DFT results

Cs$_{2}$GaMnS$_{4}$ (Fddd, No. 70) by r²SCAN+rVV10 → electric field gradient V$_{zz}$ at S -8.07 ×10²¹ V/m², S quadrupolar asymmetry parameter η$_{Q}$ 0.56, S NQCC (absolute value) 13.5 MHz, highest NQR transition frequency for S 7.11 MHz
Ti3CrRh2 (P4/mmm) by r2SCAN → electric field gradient V$_{zz}$ at Cr 4.22 ×10²¹ V/m², Cr quadrupolar asymmetry parameter η$_{Q}$ 0.00, Cr NQCC (absolute value) 15.3 MHz, highest NQR transition frequency for Cr 7.65 MHz, electric field gradient V$_{zz}$ at Rh -4.36 ×10²¹ V/m², Rh quadrupolar asymmetry parameter η$_{Q}$ 0.00
La3AgSn2 (Pnma) by r2SCAN → electric field gradient V$_{zz}$ at Ag 13.7 ×10²¹ V/m², Ag quadrupolar asymmetry parameter η$_{Q}$ 0.01
Rb$_{4}$Se$_{8}$UY$_{3}$ (R$\bar{3}$m, No. 166) by r²SCAN+rVV10 → electric field gradient V$_{zz}$ at Y 1.42 ×10²¹ V/m², Y quadrupolar asymmetry parameter η$_{Q}$ 0.29
AuMnPdZn (I$\bar{4}$m2, No. 119) by r2SCAN → electric field gradient V$_{zz}$ at Mn -0.31 ×10²¹ V/m², Mn quadrupolar asymmetry parameter η$_{Q}$ 0.00, Mn NQCC (absolute value) 2.47 MHz, highest NQR transition frequency for Mn 0.741 MHz
AsPdTe (P2$_{1}$3, No. 198) by r2SCAN → electric field gradient V$_{zz}$ at As 13.2 ×10²¹ V/m², As quadrupolar asymmetry parameter η$_{Q}$ 0.00, As NQCC (absolute value) 99.6 MHz, highest NQR transition frequency for As 49.8 MHz, electric field gradient V$_{zz}$ at Te 13.2 ×10²¹ V/m², Te quadrupolar asymmetry parameter η$_{Q}$ 0.00
Nd₂Co(SO₄)₂(TeO₃)₂ (P1̄) by r²SCAN+U → electric field gradient V$_{zz}$ at Co 10.1 ×10²¹ V/m², Co quadrupolar asymmetry parameter η$_{Q}$ 0.51, Co NQCC (absolute value) 102 MHz, highest NQR transition frequency for Co 21.4 MHz, electric field gradient V$_{zz}$ at Te -48.6 ×10²¹ V/m², Te quadrupolar asymmetry parameter η$_{Q}$ 0.14
CeCdAsN (P4/nmm) by r2SCAN → electric field gradient V$_{zz}$ at Cd -1.86 ×10²¹ V/m², Cd quadrupolar asymmetry parameter η$_{Q}$ 0.00, electric field gradient V$_{zz}$ at As 8.22 ×10²¹ V/m², As quadrupolar asymmetry parameter η$_{Q}$ 0.00, As NQCC (absolute value) 61.8 MHz, highest NQR transition frequency for As 30.9 MHz
Ba$_{2}$LaO$_{6}$Pa (P2$_{1}$/c, No. 14) by r2SCAN → electric field gradient V$_{zz}$ at Ba -9.02 ×10²¹ V/m², Ba quadrupolar asymmetry parameter η$_{Q}$ 0.03, Ba NQCC (absolute value) 51.5 MHz, highest NQR transition frequency for Ba 25.7 MHz, electric field gradient V$_{zz}$ at La 3.74 ×10²¹ V/m², La quadrupolar asymmetry parameter η$_{Q}$ 0.45
GaZn$_{6}$ (R$\bar{3}$, No. 148) by r2SCAN → electric field gradient V$_{zz}$ at Zn 6.51 ×10²¹ V/m², Zn quadrupolar asymmetry parameter η$_{Q}$ 0.67, Zn NQCC (absolute value) 19.2 MHz, highest NQR transition frequency for Zn 5.37 MHz, electric field gradient V$_{zz}$ at Ga 3.51 ×10²¹ V/m², Ga quadrupolar asymmetry parameter η$_{Q}$ 0.00
MoRu6Al5 (Cmmm) by r2SCAN → electric field gradient V$_{zz}$ at Mo -0.59 ×10²¹ V/m², Mo quadrupolar asymmetry parameter η$_{Q}$ 0.07, Mo NQCC (absolute value) 0.312 MHz, highest NQR transition frequency for Mo 0.093 MHz
CaY$_{5}$ (P$\bar{6}$2m, No. 189) by r2SCAN → electric field gradient V$_{zz}$ at Ca 0.45 ×10²¹ V/m², Ca quadrupolar asymmetry parameter η$_{Q}$ 0.00, Ca NQCC (absolute value) 0.447 MHz, highest NQR transition frequency for Ca 0.096 MHz
FePd$_{2}$Te$_{2}$ (Ibam, No. 72) by r2SCAN → electric field gradient V$_{zz}$ at Fe -9.33 ×10²¹ V/m², Fe quadrupolar asymmetry parameter η$_{Q}$ 0.10, electric field gradient V$_{zz}$ at Pd -4.35 ×10²¹ V/m², Pd quadrupolar asymmetry parameter η$_{Q}$ 0.43, Pd NQCC (absolute value) 69.3 MHz, highest NQR transition frequency for Pd 20.1 MHz
HgCdTe2 (I-42d) by r²SCAN+rVV10 → electric field gradient V$_{zz}$ at Cd -0.127 ×10²¹ V/m², Cd quadrupolar asymmetry parameter η$_{Q}$ 0.00, electric field gradient V$_{zz}$ at Te -7.65 ×10²¹ V/m², Te quadrupolar asymmetry parameter η$_{Q}$ 0.99
Br$_{4}$Cl$_{2}$Rb$_{2}$Se (I4/mmm, No. 139) by r²SCAN+rVV10 → electric field gradient V$_{zz}$ at Br 46.6 ×10²¹ V/m², Br quadrupolar asymmetry parameter η$_{Q}$ 0.00, Br NQCC (absolute value) 348 MHz, highest NQR transition frequency for Br 174 MHz, electric field gradient V$_{zz}$ at Cl 21.4 ×10²¹ V/m², Cl quadrupolar asymmetry parameter η$_{Q}$ 0.00
MgO$_{6}$RuYb$_{2}$ (R$\bar{3}$, No. 148) by r2SCAN → electric field gradient V$_{zz}$ at Mg 0.74 ×10²¹ V/m², Mg quadrupolar asymmetry parameter η$_{Q}$ 0.04, Mg NQCC (absolute value) 3.55 MHz, highest NQR transition frequency for Mg 1.07 MHz, electric field gradient V$_{zz}$ at Ru -8.40 ×10²¹ V/m², Ru quadrupolar asymmetry parameter η$_{Q}$ 0.04
As$_{2}$BaCr$_{2}$ (I4/mmm, No. 139) by r2SCAN → electric field gradient V$_{zz}$ at Ba -4.42 ×10²¹ V/m², Ba quadrupolar asymmetry parameter η$_{Q}$ 0.00, Ba NQCC (absolute value) 25.2 MHz, highest NQR transition frequency for Ba 12.6 MHz, electric field gradient V$_{zz}$ at Cr 1.97 ×10²¹ V/m², Cr quadrupolar asymmetry parameter η$_{Q}$ 0.00
F$_{4}$MgMn (P2$_{1}$/c, No. 14) by r²SCAN+U → electric field gradient V$_{zz}$ at Mg 0.51 ×10²¹ V/m², Mg quadrupolar asymmetry parameter η$_{Q}$ 0.96, Mg NQCC (absolute value) 2.46 MHz, highest NQR transition frequency for Mg 0.657 MHz, electric field gradient V$_{zz}$ at Mn 3.74 ×10²¹ V/m², Mn quadrupolar asymmetry parameter η$_{Q}$ 0.16
CoSc$_{2}$Sn$_{2}$ (I4$_{1}$/amd, No. 141) by r2SCAN → electric field gradient V$_{zz}$ at Sc 3.26 ×10²¹ V/m², Sc quadrupolar asymmetry parameter η$_{Q}$ 0.81, Sc NQCC (absolute value) 17.4 MHz, highest NQR transition frequency for Sc 3.46 MHz, electric field gradient V$_{zz}$ at Co 3.52 ×10²¹ V/m², Co quadrupolar asymmetry parameter η$_{Q}$ 0.00
C$_{18}$H$_{17}$NO$_{4}$ (P$\bar{1}$, No. 2) by r²SCAN+rVV10 → electric field gradient V$_{zz}$ at N -3.80 ×10²¹ V/m², N quadrupolar asymmetry parameter η$_{Q}$ 0.10, N NQCC (absolute value) 1.88 MHz, highest NQR transition frequency for N 1.46 MHz
CoCsPuSe$_{3}$ (Cmcm, No. 63) by r²SCAN+rVV10 → electric field gradient V$_{zz}$ at Cs 5.28 ×10²¹ V/m², Cs quadrupolar asymmetry parameter η$_{Q}$ 0.83, Cs NQCC (absolute value) 0.438 MHz, highest NQR transition frequency for Cs 0.087 MHz, electric field gradient V$_{zz}$ at Co -1.52 ×10²¹ V/m², Co quadrupolar asymmetry parameter η$_{Q}$ 0.78
Ag$_{2}$Cl$_{5}$Y (C2/c, No. 15) by r²SCAN+rVV10 → electric field gradient V$_{zz}$ at Ag 3.12 ×10²¹ V/m², Ag quadrupolar asymmetry parameter η$_{Q}$ 0.98, electric field gradient V$_{zz}$ at Y 4.66 ×10²¹ V/m², Y quadrupolar asymmetry parameter η$_{Q}$ 0.84
NbV3Ru4 (P4/mmm) by r2SCAN → electric field gradient V$_{zz}$ at Nb -2.69 ×10²¹ V/m², Nb quadrupolar asymmetry parameter η$_{Q}$ 0.00, Nb NQCC (absolute value) 20.8 MHz, highest NQR transition frequency for Nb 3.47 MHz
Pd$_{5}$Sc (P$\bar{6}$2m, No. 189) by r2SCAN → electric field gradient V$_{zz}$ at Sc 0.02 ×10²¹ V/m²